DFT results

crystal & symmetry & theory & shear modulus of elasticity [GPa] & tensile modulus [GPa] & Poisson's coefficient ν & volumetric mass density [g/cc] & modulus of hydrostatic compression [GPa] & elastic anisotropy index Aᵁ \\
\hline
Cr$_{2}$O$_{6}$VZn & P1 & r2SCAN+U & 94.1 & 246 & 0.31 & 5.30 & 208 & 0.08 \\
C$_{11}$H$_{13}$NO & P2$_{1}$ & r2SCAN+rVV10 & 5.4 & 14.1 & 0.30 & 1.31 & 11.7 & 1.5 \\